Computed values

C16 Zr2Ni in I4/mcm, (211) surface
functional: RPBE
O adsorption energy (RPBE): -2.75 eV

LaMg2Si2 in P4/mmm, (111) surface
functional: RPBE
O adsorption energy (RPBE): -1.76 eV